Calculated properties

HSE06 + spin-orbit coupling predicts that n-type conduction in PbSe₃ (space group P2₁/m, no. 11) has a (S²σ/τ)_max at room temperature subject to abs(S) ≥ 100 μV/K of 5.4 ×10¹⁰ W/(m K² s).
HSE06 + spin-orbit coupling predicts that holes in SnZrSrBaO₆ (space group F4̄3m, no. 216) has a maximum S²σ/τ at room temperature of 33 ×10¹⁰ W/(m K² s), a maximum S²σ/τ at 600 K of 62 ×10¹⁰ W/(m K² s) and a maximum S²σ/τ at 900 K of 76 ×10¹⁰ W/(m K² s).
r²SCAN + spin-orbit coupling predicts that electrons in gamma-SnF2 (space group P41212) has a maximum S²σ/τ at room temperature of 12 ×10¹⁰ W/(m K² s), a maximum S²σ/τ at 600 K of 34 ×10¹⁰ W/(m K² s) and a maximum S²σ/τ at 900 K of 55 ×10¹⁰ W/(m K² s).
r²SCAN + spin-orbit coupling predicts that n-type conduction in rock-salt lead selenide (remark: The undoped crystal's own electrons and holes change the coefficient by 10 μV/K or more up to 10¹⁸ per cm³ at 300 K, up to 10¹⁹ at 600 K and up to 10¹⁹ at 900 K, and the second set's often at heavier doping and lower temperature too. Those values hang on the gap, and on giving electrons and holes the same relaxation time. r2SCAN usually makes a gap too narrow. HSE06 gives these bands a gap of 0.14 eV) has a (S²σ/τ)_max at room temperature subject to abs(S) ≥ 100 μV/K of 3.4 ×10¹⁰ W/(m K² s), a (S²σ/τ)_max at T = 600 K subject to abs(S) ≥ 100 μV/K of 16 ×10¹⁰ W/(m K² s) and a (S²σ/τ)_max at T = 900 K subject to abs(S) ≥ 100 μV/K of 46 ×10¹⁰ W/(m K² s).